TaCo2In (Fm-3m, #225); HSE12s (remark: doubtful); minimum optical phonon frequency ω_min at the Γ point (imaginary modes negative): 151.8 1/cm
Mg2BeO3 (Cc, #9); DFT-PBEsol (remark: without LO-TO splitting); highest Γ-point phonon frequency: 693 1/cm